Zr₆ON₅ in C2/m, #12
functional: r2SCANh
E_f: -2.06 eV per atom

Au₅Sr in F4̄3m, #216
functional: r²SCAN
bare plasma frequency ω_pl: 4.35 eV
Fermi velocity v_F (rms): 7.76 ×10⁵ m/s
bulk resistivity × electron mean free path: 21.3 ×10⁻¹⁶ Ω m²

BaCeCuS4 in P21/m
functional: r²SCAN
bare plasma frequency ω_pl: 2.07 eV
Fermi velocity v_F (rms): 4.59 ×10⁵ m/s
bulk resistivity × electron mean free path: 54.0 ×10⁻¹⁶ Ω m²
minimum unscreened plasma frequency: 0.07 eV
largest principal value of ω_p: 3.58 eV
ρλ along the most favorable axis: 18.1 ×10⁻¹⁶ Ω m²

VMg₆CaO₈ in P4/mmm, #123
functional: r2SCAN+U
phonon free energy F_ph(50 K): 68 meV atom⁻¹
phonon free energy F_ph(100 K): 68 meV atom⁻¹
phonon free energy F_ph(200 K): 62 meV atom⁻¹
phonon free energy F_ph(298 K): 50 meV atom⁻¹
phonon free energy F_ph(600 K): -25 meV atom⁻¹
phonon free energy F_ph(1000 K): -179 meV atom⁻¹

ZrTiSi in P4/nmm, 1 + 1 superlattice
functional: PET-MAD-S 1.6 (machine-learned potential)
G_Hill: 48.47 GPa
polycrystalline Young's modulus (Hill): 127.4 GPa
C11: 134.2 GPa
C12: 107.1 GPa
C13: 70.46 GPa
C33: 291.9 GPa

Fe4Pt3Pd in Pmmm
functional: PBEsol
frequency of the lowest Γ-point optical mode (negative values denote imaginary frequencies): 86.80 cm^-1

HgAsSb in P3m1, #156
functional: PBEsol
volume: 24.7 Å^3/atom

CrW₂Nb in F4̄3m, #216
functional: r²SCAN
bare plasma frequency ω_pl: 6.38 eV
Fermi velocity v_F (rms): 6.65 ×10⁵ m/s
bulk resistivity × electron mean free path: 8.70 ×10⁻¹⁶ Ω m²

monoclinic AlGaO₃(100) surface
functional: r²SCAN
surface energy per unit area: 0.84 J m-2

La2YScSb4 in P2/m
functional: r2SCAN+rVV10
(ρλ)_max (worst transport axis): 110 ×10⁻¹⁶ Ω m²

AuPd₈V₂ in C2/m, #12
functional: r²SCAN
volume: 14.9 Å^3/atom

SnBeAg₂Se₄ in I4̄, #82
functional: r2SCAN+rVV10
total magnetic moment per atom: 0.00 Bohr magnetons per atom

CuCaO₂ in P4/mmm, #123, (110) in-plane biaxial strain of -0.8%
functional: r²SCAN
dimensionless electron–phonon coupling λ_el-ph: 0.114
electronic mean free path ℓ at 300 K: 32.86 nm

UMgRbCl₆ in P3̄1c, #163
functional: r2SCAN+U
energy above hull (E_hull): 41 meV atom⁻¹
volumetric mass density: 3.14 g/cm^3

SrBr₂·2H₂O in C2/c, #15
functional: r²SCAN
average Bader charge of Sr: 1.67 e
average Bader charge of O: -1.27 e
average Bader charge of H: 0.61 e
average Bader charge of Br: -0.78 e

Sn₂IrSc in Cmcm, #63
functional: r²SCAN
bare plasma frequency ω_pl: 2.79 eV
Fermi velocity v_F (rms): 3.92 ×10⁵ m/s
bulk resistivity × electron mean free path: 28.5 ×10⁻¹⁶ Ω m²
minimum unscreened plasma frequency: 2.53 eV
largest principal value of ω_p: 2.91 eV
ρλ along the most favorable axis: 25.2 ×10⁻¹⁶ Ω m²

HfB (hafnium monoboride) in Cmcm, #63
functional: r²SCAN
stiffness coefficient c11: 408 GPa
stiffness coefficient c12: 118 GPa
stiffness coefficient c13: 91.8 GPa
stiffness coefficient c22: 356 GPa
stiffness coefficient c23: 89.8 GPa
stiffness coefficient c33: 474 GPa

HgSiSbAs in I212121
functional: r²SCAN
volume: 27.2 Å^3/atom

Ca2InN in Cmcm, neutral N vacancy, N-rich
functional: r²SCAN
energy of formation: 1.67 eV

InBr3 in C2/m, at 300 K
functional: r2SCAN+rVV10
a-axis phonon thermal conductivity κ_ph: 2.0 W/mK
b-direction phonon thermal conductivity k_ph: 1.9 W/mK
κ_L along c: 0.77 W/mK

SrZrO₃–BaₓSr₁₋ₓZrO₃ (x = 0.5) heterointerface, (001) orientation, at the in-plane lattice constant of SrZrO₃
functional: a dielectric-dependent hybrid+SOC
remark: this method failed a lab check: barrier for electrons
E_c(second layer) - E_c(first layer): -0.379 eV

FeNbO₄ (iron(III) niobate) in Pna2₁, #33
functional: r2SCAN+U shifted to the HSE06 gap
long-wavelength index of refraction: 2.34
optical dielectric constant: 5.47
refractive index at a wavelength of 589 nm: 2.44
static electronic birefringence: 0.115
Δn at 589 nm: 0.139
Abbe number: 17

τ-manganese aluminum, Nb_Al defect, 6.25% Nb substitution
functional: HSE06
mean density of states in a window of roughly ±0.4 eV centred on E_F: 0.394 states/eV per atom
electron spin polarization in an energy window around E_F: -35.21 %
net spin magnetic moment per cell: 57.78 μ_B
maximum atom-resolved spin moment: 3.980 μ_B

Sc₂MgO₄ in Fd3̄m, #227
functional: r²SCAN
electron DOS effective mass: 1.5 m0
CB effective density of states at 300 K: 4.7e+19 per cm³
energy separation between the two lowest conduction bands: 0.00 eV
m_h*: 2.7 m0
m_dh*: 6.9 m0
effective valence band density of states (300 K): 4.5e+20 per cm³